Computed values

At the PBEsol, Reuss's bound at 300 K, on the crystal relaxed again in that level, CrCuO₂ (R-3m) shows a compression modulus of 136 GPa. In experiments on it, the bulk modulus is 156 GPa (delafossite, powder, 298 K, 3rd-order Birch-Murnaghan fit, high-pressure XRD).